Computed values

compound, symmetry, functional, result
Lu2MoO5, No. 63, DFT (r2SCAN), unit cell volume (32 atoms) 404.5 Å³; volume per atom 12.64 Å³
In4Ga3BN8, No. 6, MACE-MPA-0 (machine-learned potential), unit cell volume 206.2 Å³; number of atoms in the cell 16; volume per atom 12.89 Å³
Zr4AlAs, No. 124, DFT (r2SCAN), unit cell volume (Z = 2) 244.0 Å³
La7BiInAl7O24, No. 1, r2SCANh, unit cell volume (Z = 1) 450.0 Å³
Ti3AlC, No. 221, DFT (r2SCAN), unit cell volume (Z = 1) 72.35 Å³; volume per atom 14.47 Å³
Al4As3Sb, No. 8, DFT (PBE), unit cell volume (16 atoms) 401.8 Å³
B2 FeCo, No. 221, DFT (PBEsol), unit cell volume 21.89 Å³; number of formula units Z 1; volume per atom 10.94 Å³
InAl3Se4, No. 186, rVV10, unit cell volume 429.5 Å³; number of formula units Z 2
chalcopyrite AgInTe2, -, DFT (PBEsol), unit cell volume (16 atoms) 528.0 Å³
Pd3CuAu2In6, No. 148, r2SCAN+D3(BJ)+SOC, "unit cell volume (hexagonal axes, 36 atoms) 731.0 Å³"
Sc2SbAs, No. 194, DFT (r2SCAN), unit cell volume (8 atoms) 184.2 Å³
ScCo2, P63/mmc, DFT (r2SCAN), unit cell volume (Z = 4) 165.3 Å³
LaBi2O4Br, No. 123, CAM-B3LYP, unit cell volume (8 atoms) 151.1 Å³
AgInAt4, No. 82, DFT (r2SCAN), unit cell volume 554.4 Å³; number of atoms in the cell 12
CuInTeS, No. 24, r2SCAN+rVV10, unit cell volume 402.4 Å³; number of atoms in the cell 16
Cs2Ba2PAs, P4mm, AM05, unit cell volume 259.3 Å³; number of formula units Z 1; volume per atom 43.22 Å³